Computed values

Crystal, Space group, Functional, Result
NiAs-type IrSn, P63/mmc, PBEsol + SOC, superconducting gap 0.017 meV; London penetration depth 40 nm; coherence length 7000 nm; Sommerfeld coefficient with phonon enhancement 2.8 mJ/(K² mol of formula units); states of both spins at Fermi level 0.44 per eV per atom; plasma energy 5.9 eV
YB, Cmcm, DFT (r2SCAN), superconducting gap 0.12 meV; gap spread 100 %; London penetration depth 52 nm; coherence length 620 nm; Sommerfeld coefficient with phonon enhancement 4.0 mJ/(K² mol of formula units); states of both spins at Fermi level 0.59 per eV per atom
NiGe2, Fm-3m, DFT (r2SCAN), superconducting gap 0.036 meV; London penetration depth 36 nm; coherence length 3600 nm; Sommerfeld coefficient with phonon enhancement 3.4 mJ/(K² mol of formula units); states of both spins at Fermi level 0.34 per eV per atom; plasma energy 6.5 eV
PtAuAl4, P4/mmm, DFT (r2SCAN), superconducting gap 0.036 meV; London penetration depth 30 nm; coherence length 4500 nm; Sommerfeld coefficient with phonon enhancement 6.7 mJ/(K² mol of formula units); states of both spins at Fermi level 0.34 per eV per atom; plasma energy 7.7 eV
PtSi2, Pnnm, DFT (r2SCAN), superconducting gap 0.062 meV; London penetration depth 58 nm; coherence length 1300 nm; Sommerfeld coefficient with phonon enhancement 3.5 mJ/(K² mol of formula units); states of both spins at Fermi level 0.34 per eV per atom; plasma energy 4.1 eV